DFT results

Calculations on orthorhombic TaCo5 (space group Cmmm, No. 65) with PBEsol+SOC yield a net magnetic moment of 4.98 μB per formula unit.
With HSE06+D3, we obtain for L12 TaRh3 (space group Pm-3m, No. 221) a magnetic moment of 0.00 μB per formula unit.
Calculations on Na5NiO2S (space group P4/mmm) with DFT-r2SCAN yield a net magnetic moment of 0.00 μB/formula unit.
With DFT-r2SCAN, we obtain for orthorhombic Ag2Se (space group P2_12_12_1, No. 19) a total magnetic moment per formula unit of 0.00 μB.